crystal, space group, method, remark, magnetic moment [μB/formula unit]
Cl6 Cu1 Li3, "R3, #146", DFT-PBEsol, another spin order may be lower, 2.0
Si4 Sr1 Y3, "Pmmn, #59", DFT (r2SCAN), -, 0.00
Co3 Pt5, "P4/mmm, #123", DFT (LDA), -, 7.35
Cu2 Fe3 Ni3, "Cmmm, #65", TM, another spin order may be lower, 10.26
Ca5 Mn8 O13, "R3m, #160", r2SCAN+U, -, 0.00
Cs1 Li1 O3 Te1, "R3m, #160", r2SCAN+rVV10, -, 0.00
Hf1 N1 Ti2 Zn1, "P4/mmm, #123", DFT (r2SCAN), -, 0.9
Co1 Ge13 P1 Si17, "Pm, #6", DFT (r2SCAN), -, 0.00
Ca1 Fe5, "P6/mmm, #191", LDA (VWN), another spin order may be lower, 11.11
In1 Te1 Tl1, "P-3m1, #164", r2SCAN+rVV10, -, 0.00
Mg2FeAlTi2(PO4)6, R3, r2SCAN+U, the magnetic order is undecided, 5.00
Co2 Na9 O7, "Pca2_1, #29", r2SCAN+U, -, 0.00
Gd4 H1 N3 O2, "R3m, #160", DFT (r2SCAN), -, 0.00
Co3 Fe1, "Pmma, #51", DFT (r2SCAN), -, 8.58
NaLa2Si2SBr, R3m, DFT-PBEsol, -, 0.00
lanthanum orthotantalate, "Pbca, #61", HSEsol, -, 0.00
Ba4 Nb2 O9, "P-62m, #189", DFT-PBEsol, -, 0.00
RbNaMn2O4, P21, r2SCAN+U+rVV10, -, 0.00
Ir1 La1 Sc1, "P4/nmm, #129", r2SCAN+rVV10, -, 0.00
Ge1 Pr1 Ru1, "P4/nmm, #129", BEEF-vdW, other calculations of this phase find no net moment, 2.67
Ag1 Au2 K1 Se2, "C2/c, #15", hybrid DFT (HSE06), -, 0.00
CaCo15(CO3)16, R-3, r2SCAN+U, -, 3.00
Co3 Ni1 Rh2, "C2/m, #12", AM05, another spin order may be lower, 6.79
Cd1 Pd1 Sm1, "P-62m, #189", LDA (VWN), other calculations of this phase find no net moment, 5.92
silicon(IV) sulfide, "I4_1/a, #88", hybrid DFT (HSE06), -, 0.00
TaWMn4Al4Si8, Cmmm, DFT (r2SCAN), -, 0.00
Ag1 Cr1 F2 Te1, "P4/mmm, #123", DFT (r2SCAN), -, 0.00
Er1 N6 Ti4, "Cmcm, #63", DFT (r2SCAN), 4f moments left out, 0.00
RaMoF6, R-3m, revM06, another spin order may be lower, 2.0
Ga1 N2 Sc1, "P3m1, #156", DFT (r2SCAN), -, 0.00
C1 Hf4 In2 N1, "P-3m1, #164", DFT (r2SCAN), -, 0.00
Au2 O5 Ru1, "Imma, #74", r2SCAN+rVV10, -, 0.00